Simulation summary

r2SCAN run on orthorhombic Rb4Mg3H10 (space group Cmce) finished: elastic constant (C11) = 48.6 GPa, elastic constant (C12) = 10.7 GPa, elastic constant (C13) = 8.7 GPa, elastic constant (C22) = 42.5 GPa, elastic constant (C23) = 13.3 GPa, elastic constant (C33) = 44.3 GPa
r2SCAN+U and HSE06 run on rhombohedral TiVO3 (space group R3c) finished: elastic constant (C11) = 305 GPa, elastic constant (C12) = 138 GPa, elastic constant (C13) = 146 GPa, elastic constant (C33) = 290 GPa, elastic constant (C44) = 87.5 GPa, elastic constant (C14) = -4.0 GPa
r2SCAN run on Ir6Zn5Ge (space group Cmmm) finished: elastic constant (C11) = 386 GPa, elastic constant (C12) = 143 GPa, elastic constant (C13) = 183 GPa, elastic constant (C22) = 382 GPa, elastic constant (C23) = 180 GPa, elastic constant (C33) = 344 GPa
r2SCAN run on tetragonal Ta4Nb3Pd (space group P4/mmm) finished: elastic constant (C11) = 274 GPa, elastic constant (C12) = 168 GPa, elastic constant (C13) = 153 GPa, elastic constant (C33) = 276 GPa, elastic constant (C44) = 48.4 GPa, elastic constant (C66) = 56.0 GPa
r2SCAN run on TbRhGe (space group Pnma) finished: elastic constant (C11) = 203 GPa, elastic constant (C12) = 73.2 GPa, elastic constant (C13) = 91.6 GPa, elastic constant (C22) = 212 GPa, elastic constant (C23) = 116 GPa, elastic constant (C33) = 171 GPa
r2SCAN run on wurtzite-derived Mg2SbN3 (space group Cmc21) finished: elastic constant (C11) = 220 GPa, elastic constant (C12) = 90.6 GPa, elastic constant (C13) = 82.1 GPa, elastic constant (C22) = 212 GPa, elastic constant (C23) = 76.8 GPa, elastic constant (C33) = 196 GPa
r2SCAN run on Mn5Fe3 (space group Cmmm) finished: elastic constant (C44) = 88.9 GPa, elastic constant (C55) = 127 GPa, elastic constant (C66) = 96.8 GPa
r2SCAN run on Sc5ZrN4 (space group C2/m) finished: elastic constant (C46) = -0.6 GPa
r2SCAN run on Y2RuAg (space group Fm-3m) finished: elastic constant (C11) = 142 GPa, elastic constant (C12) = 73.6 GPa, elastic constant (C44) = 35.5 GPa
r2SCAN+U run on orthorhombic SmTiO3 (space group Pnma) finished: elastic constant (C11) = 267 GPa, elastic constant (C12) = 157 GPa, elastic constant (C13) = 160 GPa, elastic constant (C22) = 275 GPa, elastic constant (C23) = 119 GPa, elastic constant (C33) = 280 GPa
r2SCAN run on Sr2Ca3Ga4 (space group P21/c) finished: elastic constant (C44) = 27.3 GPa, elastic constant (C55) = 23.9 GPa, elastic constant (C66) = 23.5 GPa, elastic constant (C15) = -6.9 GPa, elastic constant (C25) = -1.9 GPa, elastic constant (C35) = -2.5 GPa
r2SCAN+U run on CoMo2Sb2O10 (space group C2/c) finished: elastic constant (C46) = 5.6 GPa
r2SCAN run on orthorhombic LaHf2Sn (space group Cmcm) finished: elastic constant (C11) = 115 GPa, elastic constant (C12) = 46.0 GPa, elastic constant (C13) = 62.5 GPa, elastic constant (C22) = 130 GPa, elastic constant (C23) = 45.5 GPa, elastic constant (C33) = 114 GPa
r2SCAN run on Ca2PtZn (space group Amm2) finished: elastic constant (C11) = 82.2 GPa, elastic constant (C12) = 35.0 GPa, elastic constant (C13) = 38.1 GPa, elastic constant (C22) = 64.6 GPa, elastic constant (C23) = 35.3 GPa, elastic constant (C33) = 78.3 GPa
r2SCAN run on tetragonal AgSiBO4 (space group I-4) finished: elastic constant (C16) = -2.5 GPa
r2SCAN run on monoclinic lead sesquioxide (Pb2O3) (space group P21/c) finished: elastic constant (C46) = 4.1 GPa
r2SCAN run on tetragonal VFeNiGa (space group I-4m2) finished: elastic constant (C11) = 331 GPa, elastic constant (C12) = 68.8 GPa, elastic constant (C13) = 163 GPa, elastic constant (C33) = 228 GPa, elastic constant (C44) = 133 GPa, elastic constant (C66) = 47.0 GPa
r2SCAN+rVV10 run on Nb2NiSe4S2 (space group C2/m) finished: elastic constant (C44) = 24.3 GPa, elastic constant (C55) = 8.5 GPa, elastic constant (C66) = 8.2 GPa, elastic constant (C15) = 4.5 GPa, elastic constant (C25) = -0.1 GPa, elastic constant (C35) = 6.1 GPa
r2SCAN run on Rb2MoO4 (space group C2/m) finished: elastic constant (C46) = 1.2 GPa
r2SCAN+rVV10 run on triclinic C8H10ClN3O (space group P-1) finished: elastic constant (C11) = 29.4 GPa, elastic constant (C12) = 14.4 GPa, elastic constant (C13) = 13.0 GPa, elastic constant (C22) = 17.3 GPa, elastic constant (C23) = 10.4 GPa, elastic constant (C33) = 19.4 GPa
r2SCAN+U run on Fe3O2(BO3) ludwigite (space group Pbam) finished: elastic constant (C44) = 31.6 GPa, elastic constant (C55) = 51.5 GPa, elastic constant (C66) = 86.2 GPa
r2SCAN+rVV10 run on RbCaSb (space group P4/nmm) finished: elastic constant (C11) = 41.6 GPa, elastic constant (C12) = 5.5 GPa, elastic constant (C13) = 14.5 GPa, elastic constant (C33) = 32.6 GPa, elastic constant (C44) = 6.4 GPa, elastic constant (C66) = 16.2 GPa
r2SCAN run on monoclinic CeCoAl (space group C2/m) finished: elastic constant (C44) = 64.0 GPa, elastic constant (C55) = 38.2 GPa, elastic constant (C66) = 65.9 GPa, elastic constant (C15) = -0.4 GPa, elastic constant (C25) = 11.5 GPa, elastic constant (C35) = -52.7 GPa
r2SCAN run on monoclinic magnesium tungstate (MgWO4) (space group P2/c) finished: elastic constant (C11) = 215 GPa, elastic constant (C12) = 125 GPa, elastic constant (C13) = 104 GPa, elastic constant (C22) = 218 GPa, elastic constant (C23) = 105 GPa, elastic constant (C33) = 141 GPa
r2SCAN run on Ag3IrF7 (space group Cm) finished: elastic constant (C46) = -4.9 GPa
r2SCAN+rVV10 run on C8H7CuIN3 (space group P-1) finished: elastic constant (C24) = -0.5 GPa, elastic constant (C25) = 2.0 GPa, elastic constant (C26) = -2.3 GPa, elastic constant (C34) = 1.6 GPa, elastic constant (C35) = 0.9 GPa, elastic constant (C36) = 4.6 GPa
r2SCAN run on tetragonal Ca5Pt2Ge (space group I4/mcm) finished: elastic constant (C11) = 75.0 GPa, elastic constant (C12) = 38.3 GPa, elastic constant (C13) = 33.0 GPa, elastic constant (C33) = 57.5 GPa, elastic constant (C44) = 23.6 GPa, elastic constant (C66) = 27.6 GPa
r2SCAN run on rhombohedral CoAuS2 (space group R-3m) finished: elastic constant (C11) = 173 GPa, elastic constant (C12) = 56.2 GPa, elastic constant (C13) = 72.2 GPa, elastic constant (C33) = 366 GPa, elastic constant (C44) = 26.2 GPa, elastic constant (C14) = -1.1 GPa
r2SCAN+rVV10 run on triclinic PdC6N4H8Cl2 (space group P-1) finished: elastic constant (C24) = -3.5 GPa, elastic constant (C25) = -3.9 GPa, elastic constant (C26) = -1.7 GPa, elastic constant (C34) = 1.5 GPa, elastic constant (C35) = 4.8 GPa, elastic constant (C36) = 2.8 GPa
r2SCAN run on La2Cu2Ag (space group Cmmm) finished: elastic constant (C44) = 16.4 GPa, elastic constant (C55) = 25.7 GPa, elastic constant (C66) = 17.1 GPa
r2SCAN+rVV10 run on BaYCuTe3 (space group P21/m) finished: elastic constant (C46) = 0.3 GPa
r2SCAN+rVV10 run on triclinic C8H12BrNO3 (space group P1) finished: elastic constant (C44) = 7.1 GPa, elastic constant (C55) = 4.3 GPa, elastic constant (C66) = 8.6 GPa, elastic constant (C14) = 2.3 GPa, elastic constant (C15) = 0.2 GPa, elastic constant (C16) = 0.7 GPa